DFT results

crystal; symmetry; method; result
Zn2MoO4(TeO3); P21, No. 4; r2SCAN; "largest longitudinal e 0.38 C/m²; largest longitudinal d 6.8 pC/N; largest shear d 14.0 pC/N; size of hydrostatic d 2.3 pC/N; largest longitudinal g 74.9 mV m/N; largest thickness coupling k2 1.3 %"
Sc3GaTe2; C2/m, No. 12; r2SCAN; "mean Bader charge (Sc) 1.55 e; mean Bader charge (Ga) -1.93 e; mean Bader charge (Te) -1.35 e"
Be2CuInTe4; I-42m, No. 121; PET-OMat-S (machine-learned potential); "shear modulus (Hill average) 27.91 GPa; Young's modulus (Hill average) 70.43 GPa; elastic constant C11 73.30 GPa; elastic constant C12 35.95 GPa; elastic constant C13 36.90 GPa; elastic constant C33 77.91 GPa"
Zr2Bi; I4/mmm, No. 139; r2SCAN; states at the Fermi level 0.64 per eV per atom